AlAu₁₁Ba (C2/m); r²SCAN; magnitude of CQ(Al): 10.6 MHz; highest Al NQR frequency: 3.16 MHz
Ag₃Al₄Sr₂Zn (P4̄m2); r²SCAN; magnitude of CQ(Zn): 3.59 MHz; highest Zn NQR frequency: 1.08 MHz
AsGaO₃ (Pcca); r²SCAN; magnitude of CQ(As): 201 MHz; highest As NQR frequency: 107 MHz
C₂₁H₂₃NO₅S (P1); r2SCAN+rVV10; magnitude of CQ(S): 30.7 MHz; highest S NQR frequency: 17.6 MHz
Y5NiGa2 (Pbam); r²SCAN; magnitude of CQ(Ga): 26.2 MHz; highest Ga NQR frequency: 13.1 MHz
NaTi2N3 (Cmcm); r²SCAN; magnitude of CQ(Ti): 15.7 MHz; highest Ti NQR frequency: 3.32 MHz
BFeH₂O₁₀P₂Sr (C2/c); r2SCAN+U; magnitude of CQ(B): 0.439 MHz; highest B NQR frequency: 0.251 MHz; EFG Vzz (P): 3.62 ×10²¹ V/m²; (Vxx − Vyy)/Vzz at the P site: 0.94
AlC₂Ta₂Ti (P6₃/mmc); r²SCAN; magnitude of CQ(Ta): 1094 MHz; highest Ta NQR frequency: 234 MHz; EFG Vzz (Al): -3.86 ×10²¹ V/m²; (Vxx − Vyy)/Vzz at the Al site: 0.00; magnitude of CQ(Al): 13.7 MHz; highest Al NQR frequency: 4.10 MHz
ZrMnZn11 (C2/m); r²SCAN; magnitude of CQ(Mn): 20.3 MHz; highest Mn NQR frequency: 5.59 MHz
TiNbP (Pnma); r²SCAN; magnitude of CQ(Nb): 28.6 MHz; highest Nb NQR frequency: 4.73 MHz; EFG Vzz (P): 3.06 ×10²¹ V/m²; (Vxx − Vyy)/Vzz at the P site: 0.41
Cl₆InKPb (P3̄1c); r2SCAN+rVV10; magnitude of CQ(Cl): 19.4 MHz; highest Cl NQR frequency: 10.6 MHz
La3NiGa3Ge2 (P-62m); r²SCAN; magnitude of CQ(Ni): 6.19 MHz; highest Ni NQR frequency: 3.09 MHz; EFG Vzz (Ga): -6.46 ×10²¹ V/m²; (Vxx − Vyy)/Vzz at the Ga site: 0.37; magnitude of CQ(Ga): 26.7 MHz; highest Ga NQR frequency: 13.7 MHz
CsCu2NbTe4 (Pna21); r2SCAN+rVV10; magnitude of CQ(Nb): 13.6 MHz; highest Nb NQR frequency: 2.26 MHz
F₆HgKRb (P3m1); r²SCAN; magnitude of CQ(K): 1.11 MHz; highest K NQR frequency: 0.553 MHz
As₂NiPdSr (I4/mmm); r²SCAN; magnitude of CQ(Ni): 6.12 MHz; highest Ni NQR frequency: 3.06 MHz
B₂OsTb (Pnma); r²SCAN; magnitude of CQ(B): 0.324 MHz; highest B NQR frequency: 0.182 MHz